Computed values

| Crystal | Symmetry | Method | Bader volume averaged over Sr sites [Å3] | Bader volume averaged over Pd sites [Å3] | Bader volume averaged over Au sites [Å3] |
|---|---|---|---|---|---|
| Au8Pd4Sr | I4/mmm | r2SCAN | 17.4 | 15.8 | 19.8 |